DFT results

| Crystal | Space group | Method | Result |
|---|---|---|---|
| Ti2Ni3Zn2 | R-3m, No. 166 | r2SCAN | electric field gradient (EFG) V_zz at titanium nuclei 5.73 ×10²¹ V/m²; titanium electric field gradient (EFG) asymmetry parameter 0.00; absolute value of the nuclear quadrupole coupling constant of titanium 34.2 MHz; highest nuclear quadrupole resonance frequency of titanium 7.34 MHz; electric field gradient (EFG) V_zz at zinc nuclei -3.99 ×10²¹ V/m²; zinc electric field gradient (EFG) asymmetry parameter 0.00 |
| CoIr3 | Pmmm, No. 47 | r2SCAN | electric field gradient (EFG) V_zz at cobalt nuclei 2.12 ×10²¹ V/m²; absolute value of the nuclear quadrupole coupling constant of cobalt 21.6 MHz; highest nuclear quadrupole resonance frequency of cobalt 4.60 MHz |
| Ti4ZnBi | Cmmm, No. 65 | r2SCAN | electric field gradient (EFG) V_zz at zinc nuclei -6.39 ×10²¹ V/m²; zinc electric field gradient (EFG) asymmetry parameter 0.27; absolute value of the nuclear quadrupole coupling constant of zinc 18.8 MHz; highest nuclear quadrupole resonance frequency of zinc 5.57 MHz; electric field gradient (EFG) V_zz at bismuth nuclei -4.87 ×10²¹ V/m²; bismuth electric field gradient (EFG) asymmetry parameter 0.87 |
| BaPd5Sb2 | Immm | r2SCAN | electric field gradient (EFG) V_zz at barium nuclei -3.34 ×10²¹ V/m²; barium electric field gradient (EFG) asymmetry parameter 0.01; absolute value of the nuclear quadrupole coupling constant of barium 19.1 MHz; highest nuclear quadrupole resonance frequency of barium 9.54 MHz; electric field gradient (EFG) V_zz at antimony nuclei -18.7 ×10²¹ V/m²; antimony electric field gradient (EFG) asymmetry parameter 0.84 |
| Rb3HIBr | C2/m, No. 12 | r2SCAN+rVV10 | electric field gradient (EFG) V_zz at hydrogen nuclei -0.153 ×10²¹ V/m²; hydrogen electric field gradient (EFG) asymmetry parameter 0.17; absolute value of the nuclear quadrupole coupling constant of hydrogen 0.011 MHz; highest nuclear quadrupole resonance frequency of hydrogen 0.008 MHz; electric field gradient (EFG) V_zz at iodine nuclei -1.58 ×10²¹ V/m²; iodine electric field gradient (EFG) asymmetry parameter 0.15 |
| AcScPuO6 | P-31c, No. 163 | r2SCAN+U | electric field gradient (EFG) V_zz at oxygen nuclei 3.30 ×10²¹ V/m²; oxygen electric field gradient (EFG) asymmetry parameter 0.40; absolute value of the nuclear quadrupole coupling constant of oxygen 2.04 MHz; highest nuclear quadrupole resonance frequency of oxygen 0.594 MHz |
| Ca6Sn2O | P-3m1, No. 164 | r2SCAN | electric field gradient (EFG) V_zz at oxygen nuclei -0.96 ×10²¹ V/m²; oxygen electric field gradient (EFG) asymmetry parameter 0.00; absolute value of the nuclear quadrupole coupling constant of oxygen 0.593 MHz; highest nuclear quadrupole resonance frequency of oxygen 0.178 MHz |
| yttrium arsenate (YAsO4) | P2_1/c, No. 14 | r2SCAN | electric field gradient (EFG) V_zz at yttrium nuclei 7.86 ×10²¹ V/m²; yttrium electric field gradient (EFG) asymmetry parameter 0.27; electric field gradient (EFG) V_zz at arsenic nuclei -3.84 ×10²¹ V/m²; arsenic electric field gradient (EFG) asymmetry parameter 0.88; absolute value of the nuclear quadrupole coupling constant of arsenic 28.9 MHz; highest nuclear quadrupole resonance frequency of arsenic 16.2 MHz |
| BaBiGaO4 | P2_1/m, No. 11 | r2SCAN | electric field gradient (EFG) V_zz at barium nuclei -10.4 ×10²¹ V/m²; barium electric field gradient (EFG) asymmetry parameter 0.24; absolute value of the nuclear quadrupole coupling constant of barium 59.6 MHz; highest nuclear quadrupole resonance frequency of barium 30.1 MHz; electric field gradient (EFG) V_zz at bismuth nuclei -59.0 ×10²¹ V/m²; bismuth electric field gradient (EFG) asymmetry parameter 0.05 |
| BaLaRu2Ge2 | P4mm, No. 99 | r2SCAN | electric field gradient (EFG) V_zz at barium nuclei -7.87 ×10²¹ V/m²; barium electric field gradient (EFG) asymmetry parameter 0.00; absolute value of the nuclear quadrupole coupling constant of barium 44.9 MHz; highest nuclear quadrupole resonance frequency of barium 22.5 MHz; electric field gradient (EFG) V_zz at lanthanum nuclei 4.20 ×10²¹ V/m²; lanthanum electric field gradient (EFG) asymmetry parameter 0.00 |
| Ca2LaInN | P4/mmm, No. 123 | r2SCAN+rVV10 | electric field gradient (EFG) V_zz at nitrogen nuclei -2.81 ×10²¹ V/m²; nitrogen electric field gradient (EFG) asymmetry parameter 0.00; absolute value of the nuclear quadrupole coupling constant of nitrogen 1.39 MHz; highest nuclear quadrupole resonance frequency of nitrogen 1.04 MHz |
| MoPdPt | Pmmn | r2SCAN | electric field gradient (EFG) V_zz at molybdenum nuclei 2.21 ×10²¹ V/m²; absolute value of the nuclear quadrupole coupling constant of molybdenum 1.18 MHz; highest nuclear quadrupole resonance frequency of molybdenum 0.351 MHz; electric field gradient (EFG) V_zz at palladium nuclei -3.36 ×10²¹ V/m²; palladium electric field gradient (EFG) asymmetry parameter 0.58 |
| Ba12Au6N | R-3 | r2SCAN | electric field gradient (EFG) V_zz at nitrogen nuclei -0.10 ×10²¹ V/m²; nitrogen electric field gradient (EFG) asymmetry parameter 0.00; absolute value of the nuclear quadrupole coupling constant of nitrogen 0.050 MHz; highest nuclear quadrupole resonance frequency of nitrogen 0.037 MHz |
| C32H32ClN4O4Ru2 | I-4, No. 82 | r2SCAN+rVV10 | electric field gradient (EFG) V_zz at nitrogen nuclei 3.77 ×10²¹ V/m²; nitrogen electric field gradient (EFG) asymmetry parameter 0.19; absolute value of the nuclear quadrupole coupling constant of nitrogen 1.86 MHz; highest nuclear quadrupole resonance frequency of nitrogen 1.49 MHz; electric field gradient (EFG) V_zz at ruthenium nuclei -14.3 ×10²¹ V/m²; ruthenium electric field gradient (EFG) asymmetry parameter 0.21 |
| Y4Ga12Sn | Im-3m, No. 229 | r2SCAN | electric field gradient (EFG) V_zz at yttrium nuclei 6.36 ×10²¹ V/m²; yttrium electric field gradient (EFG) asymmetry parameter 0.00; electric field gradient (EFG) V_zz at tin nuclei 0.00 ×10²¹ V/m² |
| lead fluoroberyllate (PbBeF4) | I4_1/amd, No. 141 | r2SCAN | electric field gradient (EFG) V_zz at lead nuclei -7.84 ×10²¹ V/m²; lead electric field gradient (EFG) asymmetry parameter 0.00; electric field gradient (EFG) V_zz at beryllium nuclei -0.044 ×10²¹ V/m²; beryllium electric field gradient (EFG) asymmetry parameter 0.00; absolute value of the nuclear quadrupole coupling constant of beryllium 0.057 MHz; highest nuclear quadrupole resonance frequency of beryllium 0.028 MHz |
| LiScVCl6 | P-31c, No. 163 | r2SCAN+U | electric field gradient (EFG) V_zz at chlorine nuclei -7.72 ×10²¹ V/m²; chlorine electric field gradient (EFG) asymmetry parameter 0.17; absolute value of the nuclear quadrupole coupling constant of chlorine 15.3 MHz; highest nuclear quadrupole resonance frequency of chlorine 7.66 MHz |
| CsTlPuSe3 | P2_1/m, No. 11 | r2SCAN+rVV10 | electric field gradient (EFG) V_zz at cesium nuclei -11.7 ×10²¹ V/m²; cesium electric field gradient (EFG) asymmetry parameter 0.05; absolute value of the nuclear quadrupole coupling constant of cesium 0.972 MHz; highest nuclear quadrupole resonance frequency of cesium 0.208 MHz; electric field gradient (EFG) V_zz at thallium nuclei -8.01 ×10²¹ V/m²; thallium electric field gradient (EFG) asymmetry parameter 0.15 |
| BaZn11Al | C2/m, No. 12 | r2SCAN | electric field gradient (EFG) V_zz at barium nuclei 4.45 ×10²¹ V/m²; barium electric field gradient (EFG) asymmetry parameter 0.16; absolute value of the nuclear quadrupole coupling constant of barium 25.4 MHz; highest nuclear quadrupole resonance frequency of barium 12.8 MHz; electric field gradient (EFG) V_zz at aluminum nuclei -0.65 ×10²¹ V/m²; aluminum electric field gradient (EFG) asymmetry parameter 0.86 |
| Sc2IrPd3Sn4 | P-4m2, No. 115 | r2SCAN | electric field gradient (EFG) V_zz at scandium nuclei 1.29 ×10²¹ V/m²; scandium electric field gradient (EFG) asymmetry parameter 0.25; absolute value of the nuclear quadrupole coupling constant of scandium 6.86 MHz; highest nuclear quadrupole resonance frequency of scandium 1.46 MHz |
| LaPd3Au2 | P6/mmm | r2SCAN | electric field gradient (EFG) V_zz at lanthanum nuclei 11.6 ×10²¹ V/m²; lanthanum electric field gradient (EFG) asymmetry parameter 0.00; absolute value of the nuclear quadrupole coupling constant of lanthanum 57.8 MHz; highest nuclear quadrupole resonance frequency of lanthanum 12.4 MHz; electric field gradient (EFG) V_zz at palladium nuclei -9.04 ×10²¹ V/m²; palladium electric field gradient (EFG) asymmetry parameter 0.84 |
| Y6Sn2SbSe3 | C2/m, No. 12 | r2SCAN+rVV10 | electric field gradient (EFG) V_zz at antimony nuclei 2.70 ×10²¹ V/m²; antimony electric field gradient (EFG) asymmetry parameter 0.33; absolute value of the nuclear quadrupole coupling constant of antimony 35.4 MHz; highest nuclear quadrupole resonance frequency of antimony 10.4 MHz |
| RaLuCuSe3 | Cmcm, No. 63 | r2SCAN+rVV10 | electric field gradient (EFG) V_zz at copper nuclei -0.84 ×10²¹ V/m²; copper electric field gradient (EFG) asymmetry parameter 0.47; absolute value of the nuclear quadrupole coupling constant of copper 4.48 MHz; highest nuclear quadrupole resonance frequency of copper 2.32 MHz |
| Y2CuIn | P4/mmm, No. 123 | r2SCAN | electric field gradient (EFG) V_zz at yttrium nuclei 0.25 ×10²¹ V/m²; yttrium electric field gradient (EFG) asymmetry parameter 0.00; electric field gradient (EFG) V_zz at copper nuclei 1.55 ×10²¹ V/m²; copper electric field gradient (EFG) asymmetry parameter 0.00; absolute value of the nuclear quadrupole coupling constant of copper 8.24 MHz; highest nuclear quadrupole resonance frequency of copper 4.12 MHz |
| TiTeS | P2_1/m, No. 11 | r2SCAN+rVV10 | electric field gradient (EFG) V_zz at titanium nuclei -1.79 ×10²¹ V/m²; titanium electric field gradient (EFG) asymmetry parameter 0.51; absolute value of the nuclear quadrupole coupling constant of titanium 10.7 MHz; highest nuclear quadrupole resonance frequency of titanium 2.23 MHz; electric field gradient (EFG) V_zz at tellurium nuclei 18.6 ×10²¹ V/m²; tellurium electric field gradient (EFG) asymmetry parameter 0.48 |
| ZnGaAlF6 | P312, No. 149 | r2SCAN | electric field gradient (EFG) V_zz at fluorine nuclei -6.24 ×10²¹ V/m²; fluorine electric field gradient (EFG) asymmetry parameter 0.73 |
| Y4CNSe2 | P2/m, No. 10 | r2SCAN | electric field gradient (EFG) V_zz at carbon nuclei 0.23 ×10²¹ V/m²; carbon electric field gradient (EFG) asymmetry parameter 0.76; electric field gradient (EFG) V_zz at nitrogen nuclei -0.33 ×10²¹ V/m²; nitrogen electric field gradient (EFG) asymmetry parameter 0.21; absolute value of the nuclear quadrupole coupling constant of nitrogen 0.162 MHz; highest nuclear quadrupole resonance frequency of nitrogen 0.130 MHz |
| WRu5Ga4 | P4/mmm, No. 123 | r2SCAN | electric field gradient (EFG) V_zz at tungsten nuclei 14.9 ×10²¹ V/m²; tungsten electric field gradient (EFG) asymmetry parameter 0.00 |
| Li12Mg3Si4 | I-43d, No. 220 | r2SCAN | electric field gradient (EFG) V_zz at lithium nuclei 0.10 ×10²¹ V/m²; lithium electric field gradient (EFG) asymmetry parameter 0.47; absolute value of the nuclear quadrupole coupling constant of lithium 0.092 MHz; highest nuclear quadrupole resonance frequency of lithium 0.048 MHz; electric field gradient (EFG) V_zz at magnesium nuclei -0.52 ×10²¹ V/m²; magnesium electric field gradient (EFG) asymmetry parameter 0.00 |
| Cs2NaInP2 | Ibam, No. 72 | r2SCAN+rVV10 | electric field gradient (EFG) V_zz at phosphorus nuclei -5.49 ×10²¹ V/m²; phosphorus electric field gradient (EFG) asymmetry parameter 0.07 |
| CsK2BiI6 | R3, No. 146 | r2SCAN+rVV10 | electric field gradient (EFG) V_zz at cesium nuclei 3.69 ×10²¹ V/m²; cesium electric field gradient (EFG) asymmetry parameter 0.00; absolute value of the nuclear quadrupole coupling constant of cesium 0.306 MHz; highest nuclear quadrupole resonance frequency of cesium 0.066 MHz; electric field gradient (EFG) V_zz at bismuth nuclei -1.20 ×10²¹ V/m²; bismuth electric field gradient (EFG) asymmetry parameter 0.00 |
| La2MnPd3Sb4 | P-4m2, No. 115 | r2SCAN | electric field gradient (EFG) V_zz at lanthanum nuclei 3.73 ×10²¹ V/m²; lanthanum electric field gradient (EFG) asymmetry parameter 0.13; absolute value of the nuclear quadrupole coupling constant of lanthanum 18.6 MHz; highest nuclear quadrupole resonance frequency of lanthanum 3.97 MHz; electric field gradient (EFG) V_zz at manganese nuclei -1.12 ×10²¹ V/m²; manganese electric field gradient (EFG) asymmetry parameter 0.00 |